| crystal | space group | theory | largest sphere-integrated Fe moment magnitude [μB] |
|---|---|---|---|
| Ag2MgFeF7 | Imma | HSE06 | 4.12 |